Formula, Space group, Functional, Result
orthorhombic Nb2WVO8, "Pmmm, no. 47", GGA-PBEsol, unit-cell volume 133.8 Å³; number of formula units Z 1; volume per atom 11.15 Å³
ZrMo2O8, C2/m, r²SCAN+rVV10, unit-cell volume (22 atoms) 313.9 Å³; volume per atom 14.27 Å³
Cs2NaBiCl6, Fm-3m, vdW-DF-cx, unit-cell volume (40 atoms) 1281 Å³; volume per atom 32.02 Å³
rhombohedral Cd4BeTe5, "R3m, no. 160", MACE-MPA-0 (machine-learned potential), "unit-cell volume (hexagonal axes, Z = 3) 1013 Å³"
tetragonal PbCuSe2, "P4/mmm, no. 123", GGA-PBE, unit-cell volume (Z = 1) 95.26 Å³; volume per atom 23.81 Å³
trigonal Ni3Ag2Cu3In4, "P3m1, no. 156", MACE-MPA-0 (machine-learned potential), unit-cell volume (12 atoms) 190.9 Å³
cubic MnCu4In, "F-43m, no. 216", PET-OMat-S (machine-learned potential), unit-cell volume 338.9 Å³; number of formula units Z 4
trigonal CsNaZrF6, "P312, no. 149", GGA-PBEsol, unit-cell volume (9 atoms) 187.0 Å³; volume per atom 20.78 Å³
CaScSi3O8(OH), P-1, r²SCAN, unit-cell volume (30 atoms) 346.2 Å³
orthorhombic MgCdZn4Se2Te4, "C222, no. 21", r²SCAN, unit-cell volume 679.8 Å³; number of atoms in the cell 24
rhombohedral Ag3SbSe3, "R3c, no. 161", r²SCAN+rVV10, "unit-cell volume (hexagonal axes, 42 atoms) 1010 Å³; volume per atom 24.04 Å³"
rhombohedral Ga3SbTe3, "R3m, no. 160", r²SCAN+rVV10, "unit-cell volume (hexagonal axes, 21 atoms) 631.7 Å³"